DFT results

With DFT-r2SCAN, we obtain for the Sr-Ca-Mg compound SrCa₂Mg₂ [P4/mbm, #127] a distance to the convex hull of 68 meV/atom, a density of states at the Fermi level of 0.86 per eV per atom, a bare electronic specific heat coefficient γ of 10.10 mJ/(mol K²) and a density of 2.04 g/cm3.